When cobalt diphosphide in P2₁/c (temperature: 300 K) is calculated with r²SCAN, the median mean free path of heat-carrying phonons is 78 nm, the median group speed of heat-conducting phonon modes is 4.3 km/s and the median phonon scattering time for heat-carrying modes is 20 ps.

When AlRh₂Ca₂ in Immm is calculated with r²SCAN, the principal component of the electric field gradient at the aluminum site is 4.46 ×10²¹ V/m², the η of the EFG at Al is 0.47, the Al quadrupolar coupling magnitude is 15.8 MHz and the Al NQR frequency ν_NQR (highest line) is 4.56 MHz.

When the AlW(100) surface in P4/nmm (13.0 Å thick film) is calculated with rev-vdW-DF2, the mean density of states in a window of roughly ±0.2 eV centred on EF is 0.546 states/eV per atom.

When Hf3PdAl3Si2 in P-62m is calculated with r²SCAN, the principal component of the electric field gradient at the silicon site is -2.32 ×10²¹ V/m² and the η of the EFG at Si is 0.00.

We ran r2SCAN+U on NbPuO₄ in C2/c and found that its principal component of the electric field gradient at the niobium site is -10.0 ×10²¹ V/m², its η of the EFG at Nb is 0.11, its Nb quadrupolar coupling magnitude is 77.4 MHz and its Nb NQR frequency ν_NQR (highest line) is 12.9 MHz.

When CdPrRbTe₃ in Cmcm is calculated with r2SCAN+rVV10, the ρ_calc is 5.40 g/cm3 and the energy above the lowest-energy combination of other phases is 0 meV atom⁻¹.

We ran r2SCAN with HSE06 band edges on the point defect Br_Se in RuBiSe in P2₁/c (in the growth environment that most promotes this defect) (remark: further charges may be stable) and found that its defect formation energy ΔHD,q (q = +1, EF = EV) is 0.87 eV and its defect formation energy ΔHD,q (q = 0, EF = EV) is 1.81 eV.

When a neutral O vacancy in In3GaO6 in Ia-3 is calculated with r²SCAN, the change in total cell magnetization due to one vacancy is 0.00 μB.